First-principles data

AlLaBaO₄ in P2₁2₁2₁ (600 K) was studied in r²SCAN, where its size of cubic forces relative to harmonic forces in per cent for classical thermal motion equals 22, its 4ph percentage of the scattering rate of heat-carrying modes equals 12 and its tunnelling contribution as a percentage of thermal conductivity equals 39.
La₂CoMnO₆ (lanthanum cobalt manganese oxide) in P2₁/c (600 K) was studied in r²SCAN+U, where its size of cubic forces relative to harmonic forces in per cent for classical thermal motion equals 20, its 4ph percentage of the scattering rate of heat-carrying modes equals 10 and its tunnelling contribution as a percentage of thermal conductivity equals 26.